Simulation summary

When monoclinic PtCa<sub>2</sub>Ge<sub>3</sub> (Cm, No. 8) is calculated with r2SCAN meta-GGA, the permittivity at 633 nm (ε1) is 7.8 and the permittivity at 633 nm (ε2) is 21.

We ran r²SCAN-L on tetragonal Sc<sub>2</sub>Pr<sub>2</sub>PbO<sub>7</sub> (I4/mmm, No. 139) and found that its density of states within about 0.4 eV of the Fermi level is 0.660 states/eV per atom, its spin polarisation near the Fermi level is 99.91 % and its largest spin moment on one atom is 1.850 μB.

When trigonal Al<sub>2</sub>CN (P-3m1, No. 164) is calculated with r2SCAN meta-GGA, the magnetic moment is 0.00 μB/atom.

We ran HSE06 hybrid DFT on hexagonal PbCuEr (P6<sub>3</sub>mc, No. 186) and found that its undoped Seebeck coefficient (300 K) is -10 μV/K, its undoped Seebeck coefficient (600 K) is -19 μV/K and its undoped Seebeck coefficient (900 K) is -27 μV/K.

When triclinic VLa<sub>2</sub>LiO<sub>6</sub> (P-1, No. 2) is calculated with r²SCAN with spin–orbit coupling, the valence spin splitting is 0.00 meV, the valence spin splitting coefficient α is 0.00 eV Å, the conduction spin splitting is 0.00 meV and the conduction spin splitting coefficient α is 0.00 eV Å.

We ran GGA-PBEsol on trigonal MoHf<sub>3</sub>C<sub>2</sub>Si<sub>2</sub> (P3m1, No. 156) and found that its density of states within about 0.4 eV of the Fermi level is 0.300 states/eV per atom.

When tetragonal ZnIr<sub>4</sub>Sr<sub>2</sub>Sb<sub>3</sub> (P-4m2, No. 115) is calculated with r2SCAN meta-GGA, the elastic constant (C11) is 153 GPa, the elastic constant (C12) is 99.4 GPa, the elastic constant (C13) is 111 GPa, the elastic constant (C33) is 181 GPa, the elastic constant (C44) is 47.2 GPa and the elastic constant (C66) is 41.9 GPa.

In the lab, SiO2 (amorphous) shows a surface ionisation energy of 9.4 eV. When a (1 1 -2)-oriented surface of monoclinic silicon dioxide (C2/c, No. 15) (terminated by O over O, from the bulk band edges) is calculated with r2SCAN meta-GGA, the surface ionization energy is 8.67 eV.

When Zn2SnTe4 (P-42m) is calculated with r²SCAN+rVV10, the electrons per atom (filled shells, Zn 3d) is 10, the band centre from the Fermi level (filled shells, Zn 3d) is -6.98 eV, the electrons per atom (filled shells, Sn 5s) is 1.4, the band centre from the Fermi level (filled shells, Sn 5s) is -8.14 eV, the electrons per atom (filled shells, Sn 5p) is 2.2 and the electrons per atom (filled shells, Te 5s) is 1.9.

We ran r2SCAN meta-GGA on tetragonal Sn<sub>3</sub>Ag<sub>4</sub>MgBa<sub>2</sub> (P-4m2, No. 115) and found that its plasma frequency is 3.88 eV, its rms Fermi velocity is 6.31 ×10⁵ m/s, its resistivity times mean free path is 21.7 ×10⁻¹⁶ Ω m², its lowest plasma frequency is 3.19 eV, its highest plasma frequency is 4.19 eV and its resistivity times mean free path along best axis is 18.8 ×10⁻¹⁶ Ω m².

We ran HSE06 hybrid DFT on monoclinic TaBiSr<sub>2</sub>O<sub>6</sub> (P2<sub>1</sub>/c, No. 14) and found that its theoretical least direct gap is 3.61 eV.

When p-type transport in orthorhombic Al<sub>4</sub>GaSb<sub>5</sub> (Imm2, No. 44) is calculated with HSE06 with spin–orbit coupling, the highest power factor over relaxation time (300 K) is 5.2 ×10¹⁰ W/(m K² s) and the highest power factor over relaxation time (600 K) is 16 ×10¹⁰ W/(m K² s).